{"compound": "CaScAg6", "space_group": "C2/m", "method": "r2SCAN meta-GGA", "imaginary part of the interband dielectric function at 0.5 eV": 97, "imaginary part of the interband dielectric function at 0.75 eV": 54, "imaginary part of the interband dielectric function at 1 eV": 28, "imaginary part of the interband dielectric function at 1.25 eV": 18, "imaginary part of the interband dielectric function at 1.5 eV": 13, "imaginary part of the interband dielectric function at 2 eV": 11}
{"compound": "AgRhF6", "space_group": "P21/c", "method": "r2SCAN meta-GGA", "silver site moment [μ_B]": 0.46, "rhodium site moment [μ_B]": 0.70}
{"compound": "Sb2XeF12", "space_group": "P21, monoclinic", "method": "r2SCAN+rVV10", "average Bader volume of Sb [Å³]": 8.4, "average Bader volume of Xe [Å³]": 30.2, "average Bader volume of F [Å³]": 15.8}
{"compound": "TiHf2S5Se", "space_group": "Cm, monoclinic", "system": "two-dimensional crystal, number of layers: 2", "method": "HSE06+D3", "calculated lowest direct band-gap energy E_dir [eV]": 1.313}
{"compound": "Sr-Pd-Au compound Sr2Pd3Au", "space_group": "R-3m, rhombohedral", "method": "r2SCAN meta-GGA", "orbital-resolved DOS at EF for Sr 4d (eV⁻¹ per Sr atom)": 0.36, "orbital-resolved DOS at EF for Pd 4d (eV⁻¹ per Pd atom)": 0.20, "orbital-resolved DOS at EF for Au 5d (eV⁻¹ per Au atom)": 0.080}
{"compound": "Sr-Rh-Cu-Al compound Sr2RhCuAl4", "space_group": "Amm2, orthorhombic", "method": "r2SCAN meta-GGA", "imaginary part of the interband dielectric function at 0.5 eV": 77, "imaginary part of the interband dielectric function at 0.75 eV": 55, "imaginary part of the interband dielectric function at 1 eV": 30, "imaginary part of the interband dielectric function at 1.25 eV": 21, "imaginary part of the interband dielectric function at 1.5 eV": 15, "imaginary part of the interband dielectric function at 2 eV": 8.8}
{"compound": "ZnSiAsP", "space_group": "Cc, monoclinic", "system": "conduction-band electrons", "method": "r2SCAN + spin-orbit coupling", "Seebeck coefficient α for a doping density of 1e+18/cm³ at 900 K [μV K⁻¹]": -641, "Seebeck coefficient α for a doping density of 1e+19/cm³ at 900 K [μV K⁻¹]": -444, "Seebeck coefficient α for a doping density of 1e+20/cm³ at 900 K [μV K⁻¹]": -255, "Seebeck coefficient α for a doping density of 1e+21/cm³ at 900 K [μV K⁻¹]": -107}
{"compound": "Zn contact to GaN(10-10)", "method": "r2SCAN with HSE06 band edges", "remark": "this method failed its lab check", "n-type barrier height [eV]": 1.09, "p-type barrier height [eV]": 2.06}
{"compound": "rock-salt yttrium mononitride", "system": "(110) plane strained biaxially by +0.8%", "method": "HSE06 hybrid DFT", "calculated Eg [eV]": 1.07, "expt.": "unstrained YN (Fm-3m): band gap = 1.5 eV"}
{"compound": "Cr2MnSnN (chromium manganese tin nitride)", "space_group": "P4/mmm, tetragonal", "method": "r2SCAN meta-GGA", "magnitude of the Mn quadrupole coupling constant [MHz]": 64.9, "highest-frequency Mn NQR line [MHz]": 19.3, "main component Vzz of the EFG tensor at Sn [×10²¹ V/m²]": -1.65, "η of the EFG at Sn": 0.08, "main component Vzz of the EFG tensor at N [×10²¹ V/m²]": 0.82, "η of the EFG at N": 0.75}
{"compound": "Al6PAs5", "space_group": "P3m1", "method": "DFT (PBEsol)", "frequency of the lowest Γ-point optical mode (negative values denote imaginary frequencies) [cm⁻¹]": 44.22, "direction-averaged lattice contribution to the thermal conductivity at 300 K [W m⁻¹ K⁻¹]": 40.88, "κ_lat ⊥ c at 300 K [W m⁻¹ K⁻¹]": 46.78, "average κL at 300 K (isotopically pure) [W m⁻¹ K⁻¹]": 40.88}
{"compound": "LiVO4C", "space_group": "P21/c, monoclinic", "method": "r2SCAN+U", "m*h,a [m₀]": 4.9}
{"compound": "Cs4CrGeBr12", "space_group": "R-3m", "method": "DFT (PBEsol)", "magnetization M [Bohr magnetons per atom]": 0.12}
{"compound": "MgNiCo5O12 (magnesium nickel cobalt oxide)", "space_group": "P1, triclinic", "method": "r2SCAN+U+rVV10", "B/G ratio": 1.74, "longitudinal sound velocity vL [km s⁻¹]": 5.86, "transverse speed of sound [km s⁻¹]": 3.34, "average speed of sound [km s⁻¹]": 3.71, "Debye temperature [K]": 518, "κL,min [W m⁻¹ K⁻¹]": 1.5}
{"compound": "IrTl2I2Br4", "space_group": "C2/m, monoclinic", "method": "r2SCAN+rVV10 shifted to the HSE06 gap", "long-wavelength index of refraction": 2.95, "ion-clamped dielectric constant": 8.68, "optical constant n at 589 nm": 2.45, "long-wavelength birefringence": 0.887, "birefringence at 589 nm": 0.366, "direct optical absorption onset E_onset at 1 μm⁻¹ [eV]": 0.90}
{"compound": "Fr2NbBr6 (francium niobium bromide)", "space_group": "Fm-3m, cubic", "system": "(110) slab, 11.4 Å thin film", "method": "HISS", "calculated Eg [eV]": 0.00}
{"compound": "W3Si2 (tungsten silicide)", "space_group": "P4/mbm, tetragonal", "method": "WC", "density of states within about 0.2 eV of the Fermi energy [states/eV per atom]": 0.572}
{"compound": "SrTe3", "space_group": "P-421m", "method": "r2SCAN + spin-orbit coupling", "valence-band spin splitting [meV]": 15, "valence-band spin-splitting constant [eV Å]": 0.17, "spin splitting ΔCB [meV]": 45}
{"compound": "Er3CuSnS7 (erbium copper tin sulfide)", "space_group": "P63, hexagonal", "system": "substitutional vanadium on the tin site", "method": "DD-RSH-CAM", "remark": "4f levels left out", "charge-state transition level (0/1+) under the CBM [eV]": 2.83, "charge-state transition level (1-/0) under the CBM [eV]": 1.96, "charge-state transition level (3-/1-) referenced to the VBM [eV]": 2.57}
{"compound": "Cs2PtI4 (cesium platinum iodide)", "space_group": "I4/mmm, tetragonal", "method": "r2SCAN+rVV10", "formation energy relative to the convex hull [meV per atom]": 72, "energy of cohesion [eV per atom]": 2.99, "calculated density [g/cm3]": 4.71, "E_form (SOC) [eV per atom]": -1.038}
{"compound": "BaMnTeO6", "space_group": "P312", "method": "r2SCAN+U", "G-modulus [GPa]": 46.6, "Young's modulus E [GPa]": 122, "Poisson coefficient": 0.30, "calculated density [g/cm3]": 5.23, "inverse volume compressibility [GPa]": 98.3, "universal anisotropic index": 1.1}
{"compound": "Ba-Zn-In compound Ba3Zn2In4", "space_group": "C2/m, monoclinic", "method": "r2SCAN meta-GGA", "C44 [GPa]": 27.8, "C55 [GPa]": 17.8, "C66 [GPa]": 24.6, "C15 [GPa]": -6.1, "C25 [GPa]": -0.4, "C35 [GPa]": -8.5}
{"compound": "Ca16Al24Cr3WO64", "space_group": "I-4", "method": "r2SCAN meta-GGA", "magnetization M [Bohr magnetons per atom]": 0.00}
{"compound": "C6H12N2O4", "space_group": "P21", "method": "r2SCAN+rVV10 shifted to the HSE06 gap", "long-wavelength index of refraction": 1.59, "ion-clamped dielectric constant": 2.54, "optical constant n at 589 nm": 1.61, "long-wavelength birefringence": 0.022, "birefringence at 589 nm": 0.023, "Abbe value": 58}
{"compound": "Ca-Cu compound Ca3Cu4", "space_group": "Cmcm, orthorhombic", "system": "(021) slab", "method": "r2SCAN meta-GGA", "workfunction [eV]": 2.73}
{"compound": "Na3Zn4InF12", "space_group": "Im-3", "method": "HSE06 hybrid DFT", "calculated minimum direct energy gap [eV]": 5.07, "calculated band gap including spin-orbit coupling [eV]": 4.86}
{"compound": "CoCuP (cobalt copper phosphide)", "space_group": "P4/nmm, tetragonal", "method": "r2SCAN meta-GGA", "absorption cross section per particle volume (C_abs/V) for a small sphere immersed in water, 400 to 700 nm [μm²/μm³]": 19, "absorption cross section per particle volume (C_abs/V) for a small sphere immersed in water, 700 to 1350 nm [μm²/μm³]": 5.8}
{"compound": "amorphous Fe56Nb16Si16P12", "method": "r2SCAN meta-GGA", "remark": "a learned potential made the glass", "harmonic lattice specific heat CV at 100 K [J/(g K)]": 0.228, "harmonic lattice specific heat CV at 150 K [J/(g K)]": 0.316, "harmonic lattice specific heat CV at 200 K [J/(g K)]": 0.365, "harmonic lattice specific heat CV at 250 K [J/(g K)]": 0.394, "harmonic lattice specific heat CV at 300 K [J/(g K)]": 0.411, "harmonic lattice specific heat CV at 400 K [J/(g K)]": 0.430}
{"compound": "Ca-Ti-Ir compound CaTi2Ir2", "space_group": "I4/mmm, tetragonal", "system": "under 5 GPa pressure", "method": "r2SCAN+SOC", "density of states within about 0.2 eV of the Fermi energy [states/eV per atom]": 0.658}
{"compound": "La2CoAgC", "space_group": "P4/mmm", "method": "r2SCAN meta-GGA", "plasma frequency [eV]": 2.67, "vF,rms [×10⁵ m/s]": 3.61, "product of electrical resistivity ρ and carrier mean free path λ [×10⁻¹⁶ Ω m²]": 27.3, "lowest Drude plasma frequency [eV]": 2.60, "maximum plasma energy ħω_p [eV]": 2.70, "best-axis ρλ [×10⁻¹⁶ Ω m²]": 26.7}
{"compound": "barium carbonate", "space_group": "R3m, rhombohedral", "method": "r2SCAN meta-GGA", "electron density-of-states effective mass [m₀]": 1.7, "300 K effective density of conduction-band states NC [cm^-3]": 5.4e+19, "energy separation to the next conduction band [eV]": 0.40, "effective mass (holes) [m₀]": 2.8, "m*_DOS,h [m₀]": 3.3, "hole effective density of states (Nv) at 300 K [cm^-3]": 1.5e+20}
{"compound": "Ni5Al3Si2", "space_group": "Cmcm", "method": "r2SCAN meta-GGA", "formation energy [eV per atom]": -0.57}